DFT results

When PbBiF5 (space group Pm, #6) is calculated with r2SCAN, the unit cell volume is 112.3 Å³ and the number of atoms in the cell is 7.

We ran SevenNet-0 (machine-learned potential) on ScGaO3 (space group C2/m) and found that its unit cell volume (20 atoms) is 243.2 Å³.

When CuAu2AsO4 (space group P1, #1) is calculated with HSE06, the volume of the conventional unit cell (8 atoms) is 129.9 Å³.

When methane (CH4) (space group I-43m, #217) is calculated with r2SCAN+D3(BJ) (remark: doubtful: two programs disagree under rev-vdW-DF2), the volume of the conventional unit cell (Z = 2) is 87.82 Å³.

When In2HfTi2Mo4S14 (space group P312, #149) is calculated with PBEsol, the unit cell volume is 524.2 Å³ and the number of atoms in the cell is 23.

When Ba2SrO3 (space group P-3m1, #164) is calculated with mBEEF, the unit cell volume is 120.6 Å³ and the number of atoms in the cell is 6.

When PtSi (space group F-43m) is calculated with revTPSS, the unit-cell volume is 155.0 Å³ and the number of formula units Z is 4.

We ran HSE06 on Sb2O2Se (space group Pnnm) and found that its volume of the unit cell is 179.3 Å³ and its number of atoms in the cell is 10.

We ran MEAM (force field) on Fe4Co (space group I4/m) and found that its unit cell volume is 116.6 Å³ and its number of atoms in the cell is 10.

When Hg3S2Te (space group Cm, #8) is calculated with PET-OMat-S (machine-learned potential), the volume of the conventional unit cell (12 atoms) is 360.7 Å³ and the volume per atom is 30.06 Å³.

We ran r2SCAN on ordered AlAs0.25Sb0.75 (space group Pmm2, #25) and found that its unit cell volume (8 atoms) is 222.1 Å³.

When Cs2MnF5 (space group Cmc21) is calculated with PBE+U, the unit cell volume (32 atoms) is 754.2 Å³.

When ZnCd2STe2 (space group C222, #21) is calculated with HSE06, the conventional cell volume is 318.4 Å³, the number of atoms in the cell is 12 and the volume per atom is 26.53 Å³.

When CdHg3MgSe5 (space group C222, #21) is calculated with HSE06, the unit-cell volume is 1150 Å³ and the number of formula units Z is 4.

We ran HISS on K5AgO2Po (space group P4/mmm) and found that its unit cell volume is 274.5 Å³ and its number of atoms in the cell is 9.

We ran r2SCAN on ErCoSi (space group Pnma) and found that its unit cell volume (Z = 4) is 194.2 Å³ and its volume per atom is 16.18 Å³.